Simulation summary

NiMn2OsO6 (P1) was studied in r²SCAN+U, where its largest atomic moment equals 3.84 μB, its magnetisation equals 0.44 T, its size of the spin polarisation at Fermi level equals 100 % and its lead of parallel spins over the best other order equals -8.4 meV per magnetic atom. Within r²SCAN+U, Fe3VO6 (R3, no. 146) is found to have a largest atomic moment of 3.90 μB, a magnetisation of 0.34 T and a lead of parallel spins over the best other order of -212 meV per magnetic atom. Ca4Cu2ZnSi3 (P21/m, no. 11) was studied in r2SCAN, where its largest atomic moment equals 0.04 μB, its magnetisation equals 0.02 T and its size of the spin polarisation at Fermi level equals 23 %. LiNiSi2O6 (C2/c, no. 15) was studied in r2SCAN, where its largest atomic moment equals 0.90 μB, its magnetisation equals 0.12 T and its lead of parallel spins over the best other order equals 1 meV per magnetic atom.